DFT results

## LaRhCuAl5 (space group No. 44)
r2SCAN meta-GGA results
unit cell volume: 286.7 Å³
number of formula units Z: 2

## Fe7TiO12 (space group C2/m)
r2SCAN+U results
unit cell volume (80 atoms): 864.0 Å³

## CaPbS2 (space group No. 141)
r2SCAN meta-GGA results
unit cell volume (16 atoms): 400.3 Å³

## Ta2NiRh3 (space group No. 5)
r2SCAN meta-GGA results
unit cell volume: 176.2 Å³
number of atoms in the cell: 12

## chromium trihydride (space group No. 221)
GGA-PBEsol results
unit cell volume (4 atoms): 19.86 Å³

## galenobismutite (PbBi2S4)
r2SCAN meta-GGA results
remark: it relaxed far from the starting structure
unit cell volume (28 atoms): 731.6 Å³

## PbHfF6 (space group P-31c)
HSE06 hybrid DFT results
unit cell volume (Z = 2): 309.8 Å³
volume per atom: 19.36 Å³

## Ca4SbAsSe (space group No. 156)
GGA-PBEsol results
unit cell volume (Z = 1): 225.0 Å³

## InSb3Te6 (space group No. 8)
PBE+D3(BJ) results
unit cell volume (20 atoms): 622.3 Å³
volume per atom: 31.12 Å³

## Lu2Sc2CS3 (space group No. 65)
PET-OMAD-S (machine-learned potential) results
unit cell volume: 271.9 Å³
number of atoms in the cell: 16
volume per atom: 16.99 Å³

## B1 niobium carbide
GGA-PBE results
unit cell volume: 90.06 Å³
number of formula units Z: 4
volume per atom: 11.26 Å³

## HfZr2N3 (space group No. 164)
PET-OMat-S (machine-learned potential) results
unit cell volume (6 atoms): 71.89 Å³

## TaB (space group Cmcm)
DFT-LDA results
unit cell volume: 87.03 Å³
number of formula units Z: 4

## marcasite chromium diantimonide
RPBE results
unit cell volume: 143.0 Å³
number of atoms in the cell: 6

## LuRu3O9 (space group P21/m)
r2SCAN meta-GGA results
unit cell volume (26 atoms): 293.5 Å³

## Cs3Pu2ZrTe6 (space group C2/m)
r2SCAN+rVV10 results
unit cell volume (Z = 2): 933.1 Å³
volume per atom: 38.88 Å³

## cerium gallate (space group No. 167)
SevenNet-l3i5 (machine-learned potential) results
unit cell volume (hexagonal axes): 359.5 Å³
number of formula units Z: 6
volume per atom: 11.98 Å³

## TiAlGe (space group No. 141)
r2SCAN meta-GGA results
unit cell volume: 381.4 Å³
number of atoms in the cell: 24

## Tl2SnCl4F2 (space group I4/mmm)
HSE06+D3 results
unit cell volume: 482.8 Å³
number of atoms in the cell: 18
volume per atom: 26.82 Å³

## Mg3Ti2O7 (space group No. 36)
PET-MAD-S 1.6 (machine-learned potential) results
unit cell volume: 483.4 Å³
number of formula units Z: 4
volume per atom: 10.07 Å³

## In2Cu2BiSb (space group No. 115)
PET-OMat-S (machine-learned potential) results
unit cell volume: 142.0 Å³
number of atoms in the cell: 6

## C4H4N4O2 (space group P21/c)
r2SCAN+rVV10 results
unit cell volume (Z = 4): 549.9 Å³

## PbTaSe2 (space group No. 187)
B3LYP results
unit cell volume: 102.8 Å³
number of formula units Z: 1
volume per atom: 25.69 Å³

## Tl3AgI4 (space group No. 217)
r2SCAN+rVV10 results
unit cell volume (16 atoms): 567.4 Å³